DFT results

| compound | space group | method | result |
|---|---|---|---|
| tetragonal Sr-Ir-Zn compound SrIr2Zn9 | I41/amd | DFT-r2SCAN | energy above hull 0.0 meV/atom; cohesive energy 2.74 eV/atom; states at Fermi level 0.37 per eV per atom; unenhanced Sommerfeld coefficient 10.4 mJ/(mol K²); density 9.12 g/cm³; formation energy with spin-orbit coupling -0.295 eV/atom |
| HfPd4Zn2Sn | P4/mmm | DFT-r2SCAN | energy above hull 122 meV/atom; cohesive energy 4.18 eV/atom; states at Fermi level 0.46 per eV per atom; unenhanced Sommerfeld coefficient 8.64 mJ/(mol K²); density 11.07 g/cm³; formation energy with spin-orbit coupling -0.556 eV/atom |
| LaAgZn | Imm2 | DFT-r2SCAN | energy above hull 0.0 meV/atom; cohesive energy 3.11 eV/atom; states at Fermi level 0.60 per eV per atom; unenhanced Sommerfeld coefficient 4.26 mJ/(mol K²); density 7.42 g/cm³ |
| cubic Mg-Rh-Ag compound Mg2RhAg | Fm-3m | DFT-r2SCAN | energy above hull 22 meV/atom; cohesive energy 3.29 eV/atom; states at Fermi level 0.37 per eV per atom; unenhanced Sommerfeld coefficient 3.48 mJ/(mol K²); density 6.70 g/cm³ |